Simulation summary

## TiSi3C4 in Amm2, +2% biaxial strain in the (001) plane
DFT (PBEsol) results
frequency of the lowest Γ-point optical mode (negative values denote imaginary frequencies): 194.5 cm-1
mean phonon thermal conductivity κ_ph at a temperature of 300 K: 113.2 W m⁻¹ K⁻¹
κ_l,avg (300 K, no isotope scattering): 124.4 W m⁻¹ K⁻¹

## Li2LaAlO4 in I-42m
MACE-MPA-0 (machine-learned potential) results
frequency of the lowest Γ-point optical mode (negative values denote imaginary frequencies): 153.3 cm-1

## Cu2ZnSiS2Se2 in Fmm2, at 4 GPa
DFT (PBEsol) results
frequency of the lowest Γ-point optical mode (negative values denote imaginary frequencies): 62.50 cm-1

## Cu3Au-type Pd3Sn, +1.2% (001) biaxial strain
AM05 results
frequency of the lowest Γ-point optical mode (negative values denote imaginary frequencies): 106.4 cm-1

## barium bismuth tantalum oxide (Ba2BiTaO6) in C2/m, monoclinic, -2% axial strain in the [001] direction
DFT (PBEsol) results
frequency of the lowest Γ-point optical mode (negative values denote imaginary frequencies): 46.75 cm-1
direction-averaged optical dielectric constant: 5.667
n_∞ (orientational average): 2.381

## BaCaGe2O6 in Fm-3m
rigid-ion Morse (force field) results
frequency of the lowest Γ-point optical mode (negative values denote imaginary frequencies): 136.3 cm-1

## magnesium manganese phosphide (MgMnP) in P4/nmm, tetragonal
HSE06 hybrid DFT results
remark: doubtful
frequency of the lowest Γ-point optical mode (negative values denote imaginary frequencies): 154.4 cm-1

## HgZn7S6Te2 in P3m1
Stillinger-Weber (force field) results
frequency of the lowest Γ-point optical mode (negative values denote imaginary frequencies): 26.79 cm-1

## Mg-Hf-Pd compound MgHfPd in P4/nmm, tetragonal
r2SCAN meta-GGA results
frequency of the lowest Γ-point optical mode (negative values denote imaginary frequencies): 89.46 cm-1

## PTe in I4/mmm, tetragonal
rVV10 results
frequency of the lowest Γ-point optical mode (negative values denote imaginary frequencies): -30.26 cm-1

## H5NI2 in Imm2, orthorhombic
r²SCAN+D3(BJ) results
frequency of the lowest Γ-point optical mode (negative values denote imaginary frequencies): 52.81 cm-1

## Mg2Zn4Se3Te3 in P3m1, trigonal
PET-OMAD-S (machine-learned potential) results
frequency of the lowest Γ-point optical mode (negative values denote imaginary frequencies): 20.68 cm-1
mean phonon thermal conductivity κ_ph at a temperature of 300 K: 5.342 W m⁻¹ K⁻¹
κ_ph(300 K) perpendicular to the c axis: 5.818 W m⁻¹ K⁻¹
phonon thermal conductivity along the c-axis at room temperature: 4.390 W m⁻¹ K⁻¹
κ_l,avg (300 K, no isotope scattering): 5.494 W m⁻¹ K⁻¹

## NiAs-type TiS, +1.5% shear, axes [11-20] and [1-100]
vdW-DF2 results
frequency of the lowest Γ-point optical mode (negative values denote imaginary frequencies): 204.6 cm-1

## CdSn2Se2Te in P3m1, trigonal, +1.5% (0001) biaxial strain
PET-MAD-S 1.6 (machine-learned potential) results
frequency of the lowest Γ-point optical mode (negative values denote imaginary frequencies): 33.50 cm-1

## potassium tin selenide (K2SnSe3) in P-1, triclinic, -0.5% (001) biaxial strain
r2SCAN meta-GGA results
frequency of the lowest Γ-point optical mode (negative values denote imaginary frequencies): 37.00 cm-1
direction-averaged optical dielectric constant: 4.175
n_∞ (orientational average): 2.043

## Ta5Pd2 in I4/mmm, +0.8% biaxial strain in the (001) plane
EAM (force field) results
frequency of the lowest Γ-point optical mode (negative values denote imaginary frequencies): 60.95 cm-1

## zirconium cobalt nickel silicide (ZrCoNiSi2) in I-4m2, tetragonal, -2% axial strain in the [001] direction
PET-OMat-S (machine-learned potential) results
frequency of the lowest Γ-point optical mode (negative values denote imaginary frequencies): 158.6 cm-1

## LaBiO2S in P3m1, trigonal
PET-OMAD-S (machine-learned potential) results
frequency of the lowest Γ-point optical mode (negative values denote imaginary frequencies): 74.61 cm-1
mean phonon thermal conductivity κ_ph at a temperature of 300 K: 2.712 W m⁻¹ K⁻¹
κ_ph(300 K) perpendicular to the c axis: 3.027 W m⁻¹ K⁻¹
phonon thermal conductivity along the c-axis at room temperature: 2.082 W m⁻¹ K⁻¹
κ_l,avg (300 K, no isotope scattering): 2.713 W m⁻¹ K⁻¹

## La4Au3Zn in P4/mmm, at 8 GPa
PET-OMat-S (machine-learned potential) results
frequency of the lowest Γ-point optical mode (negative values denote imaginary frequencies): 37.80 cm-1

## Al3Sb2As in Cm
MACE-MPA-0 (machine-learned potential) results
frequency of the lowest Γ-point optical mode (negative values denote imaginary frequencies): 51.58 cm-1

## ordered Cd0.5Zn0.5Se0.25S0.75 in C2, monoclinic, cell parameters taken from Mg2Zn2SeS3
r2SCAN meta-GGA results
frequency of the lowest Γ-point optical mode (negative values denote imaginary frequencies): 53.98 cm-1
direction-averaged optical dielectric constant: 5.727
n_∞ (orientational average): 2.393

## indium gallium phosphide (InGa6P7) in R3m, rhombohedral
r2SCAN meta-GGA results
frequency of the lowest Γ-point optical mode (negative values denote imaginary frequencies): 42.04 cm-1
mean phonon thermal conductivity κ_ph at a temperature of 300 K: 45.32 W m⁻¹ K⁻¹
κ_ph(300 K) perpendicular to the c axis: 53.52 W m⁻¹ K⁻¹
phonon thermal conductivity along the c-axis at room temperature: 28.93 W m⁻¹ K⁻¹
κ_l,avg (300 K, no isotope scattering): 48.09 W m⁻¹ K⁻¹

## Ba2NCl in R-3m
r2SCAN meta-GGA results
frequency of the lowest Γ-point optical mode (negative values denote imaginary frequencies): 65.33 cm-1
mean phonon thermal conductivity κ_ph at a temperature of 300 K: 1.393 W m⁻¹ K⁻¹
κ_ph(300 K) perpendicular to the c axis: 1.583 W m⁻¹ K⁻¹
phonon thermal conductivity along the c-axis at room temperature: 1.013 W m⁻¹ K⁻¹
κ_l,avg (300 K, no isotope scattering): 1.397 W m⁻¹ K⁻¹

## ordered LiMg0.5Zn0.5Sb in P-4m2, tetragonal
BEEF-vdW results
frequency of the lowest Γ-point optical mode (negative values denote imaginary frequencies): -178.6 cm-1

## MnFe2Ru in I4/mmm
optPBE-vdW results
frequency of the lowest Γ-point optical mode (negative values denote imaginary frequencies): 120.0 cm-1

## wolframite InTaO4 in P2/c, monoclinic, -1% (001) biaxial strain
r2SCAN meta-GGA results
frequency of the lowest Γ-point optical mode (negative values denote imaginary frequencies): 109.4 cm-1

## scandium aluminum silicide (Sc3AlSi2) in Immm, orthorhombic, +1.12% shear, axes [100] and [010]
SevenNet-0 (machine-learned potential) results
frequency of the lowest Γ-point optical mode (negative values denote imaginary frequencies): 104.2 cm-1

## CdAlAsS in R3m
DFT-LDA results
frequency of the lowest Γ-point optical mode (negative values denote imaginary frequencies): 56.11 cm-1

## Cs3NaMoWO8 in P3m1, -1% biaxial strain in the (0001) plane
DFT (PBEsol) results
frequency of the lowest Γ-point optical mode (negative values denote imaginary frequencies): 32.28 cm-1
direction-averaged optical dielectric constant: 2.937
n_∞ (orientational average): 1.714
birefringence (n_e − n_o): 0.037

## W-Ta compound W2Ta in Cmcm, orthorhombic
HISS results
frequency of the lowest Γ-point optical mode (negative values denote imaginary frequencies): 130.4 cm-1

## silver oxide (Ag2O3) in Fdd2, orthorhombic, +3% [001] uniaxial strain, lateral dimensions fixed
r2SCAN meta-GGA results
frequency of the lowest Γ-point optical mode (negative values denote imaginary frequencies): 108.0 cm-1

## barium platinum arsenide (BaPt2As) in I-42d, tetragonal
HSE06 hybrid DFT results
frequency of the lowest Γ-point optical mode (negative values denote imaginary frequencies): 23.20 cm-1